compound  symmetry  method  ΔE_hull [meV per atom]  atomization energy per atom [eV per atom]  ρ_calc [g/cm3]  ΔEf with SOC [eV per atom]
TlCd2InCl6  C2/c  r2SCAN+rVV10  83  2.80  4.49  -1.220